First-principles data

Calculations on the (100) surface of PtGeSe [Pca21] with the study of adsorption in HSE06+D4 (starting from r2SCAN+rVV10's structures) yield an E_ads(O) from HSE06+D4 of 1.43 eV, an E_ads(S) from HSE06+D4 of -0.68 eV and an oxygen adsorption energy minus sulfur adsorption energy using HSE06 with the D4 dispersion correction of 2.12 eV.